Computed values

alpha-quartz GeO₂ (space group P3₁21, trigonal), complex of P substituting for Ge and Al substituting for Ge (P_Ge–Al_Ge); HSE06; binding energy Eb (positive if bound) for (Al_Ge–P_Ge)• from Al_Ge× + P_Ge•: 0.43 eV; binding energy Eb (positive if bound) for (Al_Ge–P_Ge)× from Al_Ge′ + P_Ge•: 1.05 eV
hexagonal La₂O₃ (space group P3̄m1, trigonal), complex of Zr substituting for La and F substituting for O (Zr_La–F_O); r2SCAN; binding energy Eb (positive if bound) for (F_O–Zr_La)•• from F_O• + Zr_La•: 0.04 eV; binding energy Eb (positive if bound) for (F_O–Zr_La)× from F_O• + Zr_La′: 0.33 eV
wurtzite GaN (space group P63mc), Si on Ga's site next to Sn on Ga's site; HSE06; binding energy Eb (positive if bound) for (Si_Ga–Sn_Ga)•• from Si_Ga• + Sn_Ga•: -0.42 eV
α-quartz SiO₂ (space group P3₂21, trigonal), complex of As substituting for Si and As substituting for Si (As_Si–As_Si); r2SCAN (remark: the host may rearrange around As_Si–As_Si(-2)); binding energy Eb (positive if bound) for (As_Si–As_Si)′′ from As_Si′ + As_Si′: 0.50 eV
alpha-Al2O3 (space group R-3c), N on O's site next to Si on Al's site; HSE06; binding energy Eb (positive if bound) for Fermi energy at mid-gap: 1.08 eV; binding energy Eb (positive if bound) for neutral pair from neutral constituents: 5.80 eV
4H-SiC, complex of O substituting for C and Ge substituting for Si (O_C–Ge_Si); r2SCAN; binding energy Eb (positive if bound) for (Ge_Si–O_C)•• from Ge_Si× + O_C••: 0.12 eV; binding energy Eb (positive if bound) for (Ge_Si–O_C)• from Ge_Si× + O_C•: 0.39 eV; binding energy Eb (positive if bound) for (Ge_Si–O_C)× from Ge_Si× + O_C×: 0.55 eV
InGaZnO₄ (space group P2/m, monoclinic), complex of an O vacancy defect and Zn on the Ga site (Vac_O–Zn_Ga), compositionally ordered alloy; PBE0; binding energy Eb (positive if bound) for (Zn_Ga–Vac_O)• from Zn_Ga′ + Vac_O••: 1.05 eV; binding energy Eb (positive if bound) for (Zn_Ga–Vac_O)′ from Zn_Ga′ + Vac_O×: 0.23 eV
BN (space group F-43m), S on N's site next to a vacancy of N; HSE06 (remark: S_N–v_N(0) can rearrange into a lower defect; S_N–v_N can rearrange into a lower defect; v_N can rearrange into a lower defect); binding energy Eb (positive if bound) for (S_N–Vac_N)× from S_N• + Vac_N′: 2.29 eV
m-HfO₂, complex of Zr substituting for Hf and S substituting for O (Zr_Hf–S_O); r2SCAN; binding energy Eb (positive if bound) for (S_O–Zr_Hf)•••• from S_O•••• + Zr_Hf×: -0.02 eV; binding energy Eb (positive if bound) for (S_O–Zr_Hf)•• from S_O•• + Zr_Hf×: 0.03 eV; binding energy Eb (positive if bound) for (S_O–Zr_Hf)× from S_O× + Zr_Hf×: 0.04 eV; binding energy Eb (positive if bound) for (S_O–Zr_Hf)′ from S_O′ + Zr_Hf×: 0.25 eV
ordered Hf₀.₅Zr₀.₅O₂ (space group Pc, monoclinic), complex of W substituting for Hf and Mg substituting for Hf (W_Hf–Mg_Hf), compositionally ordered alloy; PBE0 (remark: the host may rearrange around Mg_Hf–W_Hf(+2); the host may rearrange around Mg_Hf(0)); binding energy Eb (positive if bound) for (Mg_Hf–W_Hf)•• from Mg_Hf× + W_Hf••: 0.38 eV
CaF₂ (space group Fm3̄m, cubic), complex of O substituting for F and Na substituting for Ca (O_F–Na_Ca); HSE06; binding energy Eb (positive if bound) for Fermi energy at mid-gap: -0.43 eV; binding energy Eb (positive if bound) for Fermi energy at the conduction band edge: -0.95 eV
wurtzite ZnO (space group P6₃mc, hexagonal), complex of N substituting for O and Li substituting for Zn (N_O–Li_Zn); HSE06 (remark: Li_Zn probably holds its hole too weakly here); binding energy Eb (positive if bound) for Fermi energy at mid-gap: 0.28 eV; binding energy Eb (positive if bound) for Fermi energy at the conduction band edge: -0.86 eV
cubic Sc₂O₃, complex of a H interstitial defect and Mg substituting for Sc (Hᵢ–Mg_Sc); HSE06; binding energy Eb (positive if bound) for (Mg_Sc–Hᵢ)• from Mg_Sc× + Hᵢ•: 0.24 eV; binding energy Eb (positive if bound) for (Mg_Sc–Hᵢ)× from Mg_Sc′ + Hᵢ•: 0.55 eV; binding energy Eb (positive if bound) for (Mg_Sc–Hᵢ)′′ from Mg_Sc′ + Hᵢ′: -0.20 eV
monoclinic ZrO2 (space group P21/c), C on O's site next to Si on Zr's site; HSE06; binding energy Eb (positive if bound) for Fermi energy at mid-gap: 2.99 eV; binding energy Eb (positive if bound) for neutral pair from neutral constituents: 1.82 eV
diamond cubic Si (space group Fd-3m), interstitial N next to interstitial O; HSE06; binding energy Eb (positive if bound) for (Nᵢ–Oᵢ)• from Nᵢ• + Oᵢ×: 1.93 eV; binding energy Eb (positive if bound) for (Nᵢ–Oᵢ)′ from Nᵢ′ + Oᵢ×: 1.17 eV
diamond-cubic Ge (space group Fd3̄m, cubic), Al–vacancy pair (Vac_Ge–Al_Ge); r2SCAN; binding energy Eb (positive if bound) for (Al_Ge–Vac_Ge)′′′ from Al_Ge′ + Vac_Ge′′: 0.53 eV
wurtzite AlN, complex of Zn substituting for Al and Ge substituting for Al (Zn_Al–Ge_Al); HSE06; binding energy Eb (positive if bound) for Fermi energy at the valence band edge: -0.02 eV; binding energy Eb (positive if bound) for Fermi energy at mid-gap: 0.60 eV; binding energy Eb (positive if bound) for Fermi energy at the conduction band edge: -0.23 eV; binding energy Eb (positive if bound) for neutral pair from neutral constituents: 4.94 eV
cubic Y2O3 (space group Ia-3), Ge on Y's site next to a vacancy of O; HSE06; binding energy Eb (positive if bound) for Fermi level at the host's own trapped hole's level: 0.62 eV; binding energy Eb (positive if bound) for Fermi energy at mid-gap: 0.84 eV; binding energy Eb (positive if bound) for neutral pair from neutral constituents: 2.34 eV
beta-Si₃N₄ (space group P6₃/m, hexagonal), complex of Ti substituting for Si and C substituting for Si (Ti_Si–C_Si); r2SCAN (remark: some electrons of C_Si–Ti_Si(-4) may be the host's own; C_Si–Ti_Si(-4) may not be converged); binding energy Eb (positive if bound) for (C_Si–Ti_Si)′′′′ from C_Si′′ + Ti_Si′′: 0.12 eV
bixbyite In2O3 (space group Ia-3), Zn on In's site next to Zn on In's site; HSE06 (remark: the host may rearrange around Zn_In–Zn_In(+2); the host may rearrange around Zn_In(+1)); binding energy Eb (positive if bound) for Fermi level at the host's own trapped hole's level: 1.02 eV
zinc-blende GaP, complex of Te substituting for P and S substituting for P (Te_P–S_P); HSE06; binding energy Eb (positive if bound) for Fermi energy at the valence band edge: -0.33 eV; binding energy Eb (positive if bound) for Fermi energy at mid-gap: -0.33 eV
anatase TiO2 (space group I41/amd), Y on Ti's site next to Y on Ti's site; HSE06 (remark: the host may rearrange around Y_Ti–Y_Ti(+2); the host may rearrange around Y_Ti(+1)); binding energy Eb (positive if bound) for (Y_Ti–Y_Ti)•• from Y_Ti• + Y_Ti•: 0.04 eV
2H-MoS₂ (space group P6₃/mmc, hexagonal), complex of a Mo vacancy defect and O substituting for S (Vac_Mo–O_S); HSE06; binding energy Eb (positive if bound) for (O_S–Vac_Mo)× from O_S× + Vac_Mo×: 0.49 eV; binding energy Eb (positive if bound) for (O_S–Vac_Mo)′ from O_S× + Vac_Mo′: 0.49 eV; binding energy Eb (positive if bound) for (O_S–Vac_Mo)′′ from O_S× + Vac_Mo′′: 0.54 eV
monoclinic Ga₂O₃, complex of Si substituting for Ga and C substituting for O (Si_Ga–C_O); HSE06 (remark: C_O–Si_Ga(+5) may not be converged; C_O(+5) may not be converged); binding energy Eb (positive if bound) for Fermi level at the host's own trapped hole's level: -1.18 eV